Simulation summary

Compound, Symmetry, Functional, avg. 1NN shell distance (Hg site) [Å]
BaHg2BiSb, "P21/m, #11", r2SCAN, 3.172